Computed values

Within r²SCAN+U+rVV10, monoclinic InCrBr₆ in C2, No. 5 is found to have an average spin moment per Cr atom including induced moments of 3 μ_B.

Within r²SCAN, rhombohedral Ba₂Pt₃SbO₁₂ in R-3m, No. 166 is found to have an average spin moment per Pt atom including induced moments of 1 μ_B.

Within r²SCAN, orthorhombic MgCr₂Al₁₀ in Cmcm, No. 63 is found to have an average spin moment per Cr atom including induced moments of 2.55 μ_B.

Within r²SCAN+U, RbCrSnO4 in Pm is found to have an average spin moment per Cr atom including induced moments of 3 μ_B.

Within r²SCAN, La2CuO4 in Cmce is found to have an average spin moment per Cu atom including induced moments of 0.65 μ_B.

Ca2NiO3Br in P4/nmm was studied in r²SCAN, where its average spin moment per Ni atom including induced moments equals 1 μ_B.

tetragonal MnSnRuO₆ in P4₂nm, No. 102 was studied in r²SCAN, where its average spin moment per Mn atom including induced moments equals 2.95 μ_B and its average spin moment per Ru atom including induced moments equals 1.96 μ_B.

tetragonal LaYCo₂Si₂ in P4mm, No. 99 was studied in r²SCAN (remark: With all its spins parallel, the crystal lies 1.5 meV per spin above this order in r2SCAN, which is far less than in the model. So its spins don't follow the model, and none of these values can be relied on), where its average spin moment per Co atom including induced moments equals 0.55 μ_B.

Within r²SCAN+U, CaCu(CO3)2 in P-1 is found to have an average spin moment per Cu atom including induced moments of 1 μ_B.

Within r²SCAN+U+rVV10, monoclinic ZnMnCl₄ in P2/m, No. 10 is found to have an average spin moment per Mn atom including induced moments of 5 μ_B.

monoclinic ScTi₂Se₄ in C2/m, No. 12 was studied in r²SCAN, where its average spin moment per Ti atom including induced moments equals 1.29 μ_B.

Within r²SCAN, monoclinic DyIrF₇ in P2₁, No. 4 is found to have an average spin moment per Ir atom including induced moments of 1 μ_B.